First-principles data

[r²SCAN+U] La4Co2O9 (space group P2): volume of the conventional unit cell = 193.2 Å³, number of atoms in the cell = 15
[r²SCAN+D3(BJ)] HfTe (space group P4/nmm): volume of the conventional unit cell (Z = 2) = 98.61 Å³, volume per atom = 24.65 Å³
[r2SCAN] CsRbLiBiO4 (space group Cmc21): volume of the conventional unit cell (Z = 4) = 656.0 Å³
[PET-OMAD-S+D3(BJ) (machine-learned potential)] C7H9NO2S (space group P1): volume of the conventional unit cell (Z = 2) = 368.5 Å³, volume per atom = 9.213 Å³